rhombohedral strontium nitride chloride (space group R$\bar{3}$m), 600 K by DFT (r2SCAN) -> phonon thermal conductivity along the a axis 2.4 W m-1 K-1, lattice thermal conductivity κ$_{l}$ in the b direction 2.4 W m-1 K-1, κ$_{L}$ along c 1.2 W m-1 K-1